First-principles data

formula & space group & method & m$_e$* at 28° from [101] [mₑ] \\
\hline
BaF$_6$LiNi & Cc, monoclinic & r²SCAN+U & 14 \\